WC run on ScFeGe [I4/mmm, no. 139], treated as non-magnetic finished: calculated energy band gap = 0.00 eV
r2SCAN+D3(BJ) run on scheelite-type SrMoO4 [I41/a], K substituting for Sr, 1 in 8 finished: substitution energy E_sub = 5.93 eV